DFT results

## CsInBr₃ [P2₁/c]
r²SCAN+rVV10 results
unit-cell volume (20 atoms): 809.0 Å³

## GeSi4 [C2/m]
PBEsol results
unit-cell volume (20 atoms): 410.5 Å³

## CuMgNiCoSe₄ [P6̄m2]
r²SCAN+rVV10 results
unit-cell volume: 1141 Å³
number of formula units Z: 8
volume per atom: 17.83 Å³

## rock-salt CdSe
PBEsol+SOC results
unit-cell volume: 178.1 Å³
number of formula units Z: 4
volume per atom: 22.26 Å³